HISS gives BaCoAsO6 in No. 149 a total magnetic moment per atom of 0.2 μ_B/atom.

PBE gives jamesonite Pb4FeSb6S14 (remark: in its own antiferromagnetic order) a total magnetic moment per atom of 0.0 μ_B/atom.

r2SCAN gives La3NiInS7 in No. 173 a total magnetic moment per atom of 0.0 μ_B/atom.

r2SCAN predicts that GaO(OH) in No. 160 has a total magnetic moment per atom of 0.0 μ_B/atom.

r²SCAN+rVV10 gives PdS2O6F2 in No. 147 a total magnetic moment per atom of 0.2 μ_B/atom.

HSE06 predicts that PbCoS2 in No. 129 ((100)-layered antiferromagnetic order) (remark: doubtful) has a total magnetic moment per atom of 0.0 μ_B/atom.

r²SCAN+U gives Ba2LaUO6 in No. 148 a total magnetic moment per atom of 0.0 μ_B/atom.

r²SCAN+rVV10 gives C5H4BrCl2CuN in No. 15 a total magnetic moment per atom of 0.0 μ_B/atom.

WC predicts that Mn3FeV2Al2 in No. 69 (remark: doubtful) has a total magnetic moment per atom of 0.4 μ_B/atom.

r2SCAN gives ScFeIn2 in No. 63 a total magnetic moment per atom of 0.5 μ_B/atom.

PBEsol gives a (110)-oriented Co6Ni3Cu surface in No. 38 (7.6 Å thick) a total magnetic moment per atom of 1.2 μ_B/atom.

r2SCAN gives Sc2CrH6 in No. 225 a total magnetic moment per atom of 0.0 μ_B/atom.